Calculated properties

DFT (r2SCAN) run on HfFeSb (P6_3mc, hexagonal) (remark: doubtful) finished: unit cell volume (Z = 2) = 110.2 Å³